Simulation summary

Gd₂GeO₅ (P2₁/c, no. 14) was studied in DFT-r2SCAN, where its volume equals 14 Å³ per atom.
AgAl₂Au₂Sc (P-3m1, no. 164) was studied in DFT-r2SCAN, where its nearest neighbours (Au–Al) equals 2.59 Å, its nearest neighbours (Ag–Al) equals 2.86 Å and its nearest neighbours (Sc–Au) equals 2.96 Å.
Within DFT-r2SCAN, Ca₂Y (Cmcm, no. 63) is found to have an elastic constant (C11) of 47.2 GPa, an elastic constant (C12) of 18.2 GPa, an elastic constant (C13) of 8.9 GPa, an elastic constant (C22) of 43.7 GPa, an elastic constant (C23) of 8.7 GPa and an elastic constant (C33) of 50.1 GPa.
GePa (Fm-3m, no. 225) was studied in DFT-PBEsol, where its formation energy equals -0.4 eV per atom.
Cl₂F₁₂Pb₇ (P-6, no. 174) was studied in DFT-r2SCAN, where its hole mass (in the ab plane) equals 13 m_e and its hole mass (along c) equals 2.4 m_e.
Within DFT-PBEsol, Fe₆GeSi (P-4m2, no. 115) (m/n superlattice, m = 2, n = 2) is found to have a density of states within about 0.4 eV of the Fermi level of 0.795 states/eV per atom, a spin polarisation near the Fermi level of -3.88 %, a largest spin moment on one atom of 2.189 μB, a magnetocrystalline anisotropy (positive for an easy axis) of 0.000 meV/atom, a magnetocrystalline anisotropy per volume (positive for an easy axis) of 0.002 MJ/m³ and an orbital moment of the most magnetic element of 0.047 μB.
Ni₃Pt₄Rh (I4/mmm, no. 139) was studied in DFT-r2SCAN, where its permittivity at 633 nm (ε1) equals -20 and its permittivity at 633 nm (ε2) equals 27.
a film of hexagonal MoS₂ (0001) on rhombohedral NaScO₂ (0001) was studied in r2SCAN+rVV10 with HSE06 band edges, where its valence offset (film less substrate) equals -0.384 eV and its conduction offset (film less substrate) equals -4.72 eV.